Simulation summary

Formula; Symmetry; Theory; Unit-cell volume [Å³]; Number of atoms in the cell
CuPtAgAl; F-43m; hybrid DFT (HSE06); 236.3; 16